First-principles data

At the PBEsol level, Si: the Si(001) surface with 1 B, 2 Cl and 2 H added, structure 67096c shows a net change in energy since the start of 0.52 eV.